First-principles data

Q: What does DFT-r2SCAN give for MnCoAs in F-43m?
A: The density is 7.37 g/cm³, the energy above competing phases is 83 meV/atom, the cohesive energy is 3.86 eV/atom and the states at Fermi level is 0.58 per eV per atom.

Task: estimate the r²SCAN and r²SCAN+rVV10 result for AsS2 in P2_1.
Answer: electronic permittivity 7.41, ionic permittivity 2.87, refractive index 2.72, birefringence 0.254, reflectance below the gap 0.214 and electronic polarisability 11.1 Å³ per formula unit

Task: estimate the r²SCAN+rVV10 result for KPI3 in P-1.
Answer: field gradient Vzz (K) 0.52 ×10²¹ V/m², field gradient's asymmetry (K) 0.95, quadrupole coupling size (K) 0.757 MHz, highest NQR line (K) 0.431 MHz, field gradient Vzz (P) -10.5 ×10²¹ V/m² and field gradient's asymmetry (P) 0.35

Q: What does DFT-r2SCAN give for half-Heusler DyAuPb?
A: The absorption of a small sphere in water (400 to 700 nm) is 12 μm²/μm³ and the absorption of a small sphere in water (700 to 1350 nm) is 2.1 μm²/μm³.

Q: What does MACE-MPA-0 (machine-learned potential) give for SrAs2Sc2O7 in R32?
A: The lowest optical phonon at the zone centre (negative if imaginary) is -51.66 cm⁻¹.

Q: What does r²SCAN+SOC give for Fe2CoPtN in P4/mmm?
A: The orbital moments (spins along a, Pt) is 0.127 μB and the orbital moments (spins along a, N) is 0.003 μB.

Task: estimate the r²SCAN+rVV10 result for Pnma IrGe(001)/P4/nmm BiOBr(001) (remark: this method failed a lab check: work of separation).
Answer: work of separation 0.32 J/m²

Q: What does DFT-r2SCAN give for Tm2Mo3Si4 in P21/c?
A: The elastic constant (C46) is 3.1 GPa.